First-principles data

* Cu1 In1 Zn1 (F-43m): SCAN volume of the conventional unit cell 211.1 Å³, number of atoms in the cell 12
* Cr2 N2 Nb1 W1 (P4/nmm): DFT-LDA volume of the conventional unit cell (Z = 2) 126.7 Å³
* Mo8 Ru1 (I4/mmm): DFT (PBEsol) volume of the conventional unit cell 272.9 Å³, number of formula units Z 2
* fluorite calcium fluoride: AFQMC volume of the conventional unit cell (12 atoms) 162.2 Å³
* Mo1 Nb2 O6 (P-31m): DFT (r2SCAN) volume of the conventional unit cell (Z = 1) 101.6 Å³
* HfZrTi2Te8 (P2/m): optB88-vdW volume of the conventional unit cell 360.0 Å³, number of formula units Z 1
* Li2 Nb1 Ni5 Sb2 (I4/mmm): DFT (r2SCAN) volume of the conventional unit cell 297.4 Å³, number of atoms in the cell 20
* Al1 Co2 Ge2 (P-3m1): DFT (r2SCAN) volume of the conventional unit cell (5 atoms) 66.12 Å³, volume per atom 13.22 Å³
* ordered Ta0.5Nb0.5VNi6 (Fmm2): DFT (r2SCAN) volume of the conventional unit cell (64 atoms) 735.0 Å³
* Ba1 O14 P4 Rh2 (P-1): DFT (r2SCAN) volume of the conventional unit cell 277.8 Å³, number of formula units Z 1
* Er2PdAg (P4/mmm): DFT (r2SCAN) volume of the conventional unit cell (Z = 1) 87.85 Å³
* O10 Sn3 Zn2 Zr1 (Cm): SevenNet-0 (machine-learned potential) volume of the conventional unit cell (32 atoms) 440.6 Å³
* Ge11 Sn1 (P3m1): DFT (PBE) volume of the conventional unit cell 298.9 Å³, number of atoms in the cell 12, volume per atom 24.91 Å³
* ZrHfS3Te (P3m1): rVV10 volume of the conventional unit cell 151.3 Å³, number of formula units Z 1, volume per atom 25.21 Å³
* Cd1 K2 S4 Sn1 (C2): DFT (r2SCAN) volume of the conventional unit cell (Z = 2) 458.7 Å³, volume per atom 28.67 Å³
* Sc3Co2Ga (P4/mmm): hybrid DFT (HSE06) (remark: doubtful) volume of the conventional unit cell (Z = 1) 104.0 Å³